r²SCAN+U predicts that MnO$_8$Ta$_2$Zn$_2$(010) surface in C2/c (outermost layer 4 O, subsurface 2 O) has an unoccupied surface-state position below the conduction band edge of 0.63 eV and an average surface stress (f$_{xx}$ + f$_{yy}$)/2 (positive in tension) of 0.9 N/m.

r2SCAN predicts that the (001) surface of tetragonal WO3 in P4/ncc (ending in half a plane of O over W, 4 O, W and 2 O) has an unoccupied surface-state position below the conduction band edge of 0.21 eV and an average surface stress (f$_{xx}$ + f$_{yy}$)/2 (positive in tension) of 1.0 N/m.

r²SCAN+U gives NiO$_4$Se(001) surface in Cmcm (outermost layer a half-occupied layer of Ni, subsurface O) an unoccupied surface-state position below the conduction band edge of 0.44 eV and an average surface stress (f$_{xx}$ + f$_{yy}$)/2 (positive in tension) of 0.0 N/m.

r²SCAN+U predicts that F$_4$FeMg(100) surface in Cmmm (outermost layer F, subsurface MgFeF$_2$) has an unoccupied surface-state position below the conduction band edge of 1.01 eV and an average surface stress (f$_{xx}$ + f$_{yy}$)/2 (positive in tension) of 0.8 N/m.